First-principles data

According to PBEsol+DMFT at 600 K with a fixed double counting, paramagnetic, CoPd5Ge3 (space group Amm2) (double counting: fixed, bands: pbesol, kelvin: 600) has an E<sub>g</sub> (DMFT, paramagnetic) of 0.0 eV, a largest screened local moment along one axis from paramagnetic DMFT of 1.71 μB and a largest equal-time local moment ⟨m_z²⟩^(1/2) from dynamical mean-field theory (DMFT) of 1.92 μB.
At the r2SCAN+DMFT at 600 K with a fixed double counting, paramagnetic level, orthorhombic Ti<sub>2</sub>TaSn (space group Cmcm) shows an E<sub>g</sub> (DMFT, paramagnetic) of 0.0 eV, a ratio of the DMFT effective mass to the band mass of 1.15, a DMFT electronic specific heat coefficient per formula unit of 8.5 mJ/(mol K²), a DMFT instantaneous local magnetic moment of 1.612 μB and a DMFT persistent local moment of 0.13 μB.
According to r2SCAN+DMFT at 600 K with a fixed double counting, paramagnetic, orthorhombic MoMn<sub>2</sub>B<sub>4</sub> (space group Immm) has an E<sub>g</sub> (DMFT, paramagnetic) of 0.0 eV, a largest equal-time local moment ⟨m_z²⟩^(1/2) from dynamical mean-field theory (DMFT) of 2.26 μB and a DMFT persistent local moment of 1.33 μB.
According to r2SCAN+DMFT at 600 K with a fixed double counting, paramagnetic, orthorhombic CoNiSi (space group Pnma) (double counting: fixed, bands: r2scan, kelvin: 600) has an E<sub>g</sub> (DMFT, paramagnetic) of 0.0 eV, a ratio of the DMFT effective mass to the band mass of 1.46, a DMFT electronic specific heat coefficient per formula unit of 8.1 mJ/(mol K²), a largest screened local moment along one axis from paramagnetic DMFT of 0.24 μB and a largest equal-time local moment ⟨m_z²⟩^(1/2) from dynamical mean-field theory (DMFT) of 1.36 μB.
According to r2SCAN+DMFT at 600 K with a fixed double counting, paramagnetic, monoclinic Zr<sub>4</sub>Co<sub>2</sub>In<sub>5</sub> (space group P2/m) has an E<sub>g</sub> (DMFT, paramagnetic) of 0.0 eV, a ratio of the DMFT effective mass to the band mass of 1.11, a DMFT electronic specific heat coefficient per formula unit of 14.7 mJ/(mol K²), a DMFT instantaneous local magnetic moment of 1.416 μB and a DMFT persistent local moment of 0.14 μB.
At the r2SCAN+DMFT at 600 K with a fixed double counting, paramagnetic level, NaCr4N4 (space group I4/m) (double counting: fixed, bands: r2scan, kelvin: 600) shows an E<sub>g</sub> (DMFT, paramagnetic) of 0.0 eV, a ratio of the DMFT effective mass to the band mass of 1.46, a DMFT electronic specific heat coefficient per formula unit of 19.6 mJ/(mol K²), a largest screened local moment along one axis from paramagnetic DMFT of 0.39 μB and a largest equal-time local moment ⟨m_z²⟩^(1/2) from dynamical mean-field theory (DMFT) of 1.98 μB.
According to PBEsol+DMFT at 600 K, paramagnetic, monoclinic Cr<sub>2</sub>TiN<sub>2</sub> (space group C2/m) (double counting: following, bands: pbesol, kelvin: 600) has an E<sub>g</sub> (DMFT, paramagnetic) of 0.0 eV.
At the PBEsol+DMFT at 600 K with a fixed double counting, paramagnetic level, Lu2Rh3Al9 (space group Cmcm) shows an E<sub>g</sub> (DMFT, paramagnetic) of 0.0 eV, a ratio of the DMFT effective mass to the band mass of 1.02, a DMFT electronic specific heat coefficient per formula unit of 11.7 mJ/(mol K²), a largest equal-time local moment ⟨m_z²⟩^(1/2) from dynamical mean-field theory (DMFT) of 1.13 μB and a largest screened local moment along one axis from paramagnetic DMFT of 0.00 μB.